Simulation summary

## K2NiF4-type ZrBa2O4, substitutional Cl impurity at the O site (Cl_O), site 4e at 0 0 0.16, in the growth that favours it most
r2SCAN with HSE06 band edges results
remark: further charges may be stable
defect formation energy at the valence band maximum (q = +1): -2.35 eV

## orthorhombic Al3NiMg (Pnma)
r2SCAN results
ħω_p: 4.20 eV
root-mean-square Fermi velocity: 6.26 ×10⁵ m/s
ρλ: 18.8 ×10⁻¹⁶ Ω m²
ħω_p,min: 3.28 eV
largest principal plasma frequency: 5.46 eV
ρ × λ (best axis): 11.9 ×10⁻¹⁶ Ω m²